DFT results

crystal & symmetry & functional & mean atomic volume [A^3/atom] \\
\hline
AuCo4Hf & F-43m, no. 216 & r²SCAN & 13.3 \\
AuRhS2 & P2/c, no. 13 & r²SCAN & 18.5 \\
Al4As3In3P4 & R3m, no. 160 & HSE & 23.7 \\
Fe9Nb2Y & R-3m, no. 166 & r²SCAN & 14.0 \\